Computed values

formula; space group; case; functional; remark; result; experimental value
hexagonal Sm(0001)/rhombohedral GaF3(0001); -; -; r²SCAN+rVV10; -; minimum distance across the interface d_min 2.26 Å; -
Sm3Co2Ge3; Cmcm; -; r²SCAN; 4f moments left out; "largest local moment 1.43 μB; net magnetization 0.00 T; spin polarization ratio at the Fermi energy (absolute value) 0.00 %; energy advantage of parallel spin alignment over the best alternative arrangement -9 meV per magnetic atom"; -
Cs2TeO3 (cesium tellurite); P321; -; r²SCAN and r²SCAN+rVV10; signs depend on the cell's orientation; "ionic contribution to the clamped EO tensor element r11 -1.66 pm/V; ionic contribution to the clamped EO tensor element r41 -1.06 pm/V"; -
Mn4Ni15Sb; P4/mmm; -; r²SCAN; -; total DOS at the Fermi energy calculated with SOC 0.49 per eV per atom; -
Sc4Pd7Ga6; Im-3m; -; r²SCAN; -; "interband ε_2 at 3 eV 10; interband ε_2 at 5 eV 7.8"; -
Heusler Co2VAl; -; -; r²SCAN; -; "net magnetization 0.50 T; P(E_F) 100 %"; saturation moment per atom = 0.412 μB (L2_1/B2, partial B2 disorder)
(001) U2PtC2 surface; I4/mmm; top layer half a layer of Pt, then U; r²SCAN; -; vacuum work function 4.08 eV; -
HfMn4Sn; F-43m; -; r²SCAN; -; "volume-normalised absorption cross-section of a small spherical particle in water over 400–700 nm 13 μm²/μm³; volume-normalised absorption cross-section of a small spherical particle in water over 700–1350 nm 4.1 μm²/μm³"; -
beta-arsenic telluride; -; Li atom occupying an As lattice site (Li_As); a hydrogen-like model (on r²SCAN+rVV10's band mass); a hydrogen-like estimate; "defect acceptor level above the VBM (DD-RSH-CAM) 0.00 eV; deepest defect level from the nearest band edge (DD-RSH-CAM) 0.00 eV"; -
K5AuCl4; C2/m; -; GGA-PBEsol; -; "lowest Γ-point phonon frequency excluding acoustic modes (imaginary reported as negative) 39.51 1/cm; average electronic part of the relative permittivity 2.697; directionally averaged long-wavelength refractive index 1.642"; -
POF; Pna21; -; r²SCAN+rVV10; -; "upper bound on the polarization switching barrier 257 meV per atom; upper bound to the double-well depth of the polar distortion 16.6 meV per atom; energy of the nonpolar reference structure relative to the polar phase 16.6 meV per atom"; -
In2Ta3Se6; R32; -; r²SCAN; metallic, and in good metals electrons carry most of the heat; "B/G 1.18; longitudinal sound velocity 2.82 km/s; transverse acoustic velocity 1.78 km/s; mean sound velocity v_m 1.96 km/s; Debye characteristic temperature 200 K; minimum lattice thermal conductivity 0.42 W/(m K)"; -